Computed values

Crystal	Space group	Case	Functional	Remark	Result
Lu₂WMo intermetallic	P4mm	on the lattice of Sc2WMo	SCAN	-	electronic density of states near the Fermi level (within about 0.2 eV) 0.684 states/eV per atom; average band velocity magnitude at E_F 3.997 10⁵ m/s
HfZr₂S₃Te₃	Cm	at 3 GPa	TM	-	electronic density of states near the Fermi level (within about 0.2 eV) 0.178 states/eV per atom
Ag₆InSn intermetallic	Fm-3m	-	DFT (PBEsol)	-	electronic density of states near the Fermi level (within about 0.2 eV) 0.297 states/eV per atom
Sc3Pd2Hg	P4/mmm	on the lattice of Sc3Cu2Hg	HSE12s	doubtful	electronic density of states near the Fermi level (within about 0.2 eV) 0.532 states/eV per atom
FePt₂In intermetallic	P4/mmm	-	HSE06 hybrid DFT	not the ground state	electronic density of states near the Fermi level (within about 0.2 eV) 0.240 states/eV per atom; electron spin polarization in an energy window around E_F -9.64 %; largest atomic spin magnetic moment 3.507 μ_B
Hf₆CuGa₂ intermetallic	P-62m	-	MS2	-	electronic density of states near the Fermi level (within about 0.2 eV) 0.926 states/eV per atom
TaSnSe₂ (tantalum tin selenide)	P6₃/mmc	(11-20) facet, 8.5 Å film	rev-vdW-DF2	doubtful	electronic density of states near the Fermi level (within about 0.2 eV) 0.342 states/eV per atom
TaReSi	P-62m	-	HSE06 hybrid DFT	-	electronic density of states near the Fermi level (within about 0.2 eV) 0.521 states/eV per atom
Mg₃Ca intermetallic	P6₃/mmc	on the lattice of Mg3Y	rev-vdW-DF2	-	electronic density of states near the Fermi level (within about 0.2 eV) 0.544 states/eV per atom
CuNi₂AuIn₂ intermetallic	Cmmm	-	r2SCAN meta-GGA	-	electronic density of states near the Fermi level (within about 0.2 eV) 0.475 states/eV per atom
HfTiCN	Pmma	-	r2SCAN meta-GGA	-	electronic density of states near the Fermi level (within about 0.2 eV) 0.418 states/eV per atom
Ta2GeC	P63/mmc	-	HSE06 hybrid DFT	-	electronic density of states near the Fermi level (within about 0.2 eV) 0.230 states/eV per atom; shear modulus (VRH average) 120.4 GPa; Hill-averaged Young's modulus 307.0 GPa; second-order elastic constant C11 339.8 GPa; second-order elastic constant C12 160.3 GPa; second-order elastic constant C13 178.8 GPa